First-principles data

compound & space group & functional & E_f [eV/atom] \\
\hline
Sn5C4O & R-3m & MACE-MPA-0 (machine-learned potential) & 0.77 \\
Y4Ru2Ag & R-3m & DFT-PBEsol & -0.28 \\
O4PdSb & #109 & DFT-r2SCAN & -1.05 \\
pyrite-type silicon diphosphide & - & vdW-DF3-opt2 & -0.17 \\
GaAl2As2Sb & I-4m2 & PET-OMAD-S (machine-learned potential) & -0.26 \\